DFT results

With DFT (r2SCAN), we obtain for orthorhombic magnesium aluminium oxide (MgAl2O4) [Pmma] an average surface energy γ_avg of the Wulff particle of 1.21 J m⁻², a fractional area of the dominant set of symmetry-equivalent faces on the Wulff polyhedron of 63 %, a flatness of the minimum-surface-energy crystal shape of 1.15, an elongation of the equilibrium crystal shape of 1.04, a sphericity of the equilibrium crystal shape of 0.80 and a 5 nm particle formation energy of -3.114 eV atom⁻¹. When MgAl2O4 (spinel, Fd-3m) is measured, the mean surface energy is 1.8 J/m² (surface enthalpy, average over faces, derived indirectly, oxide melt solution calorimetry).
With DFT (r2SCAN), we obtain for orthorhombic Zr4Si5Se [Cmcm] an average surface energy γ_avg of the Wulff particle of 0.62 J m⁻², a fractional area of the dominant set of symmetry-equivalent faces on the Wulff polyhedron of 73 %, a flatness of the minimum-surface-energy crystal shape of 5.33, an elongation of the equilibrium crystal shape of 1.03, a sphericity of the equilibrium crystal shape of 0.60 and a 5 nm particle formation energy of -0.801 eV atom⁻¹.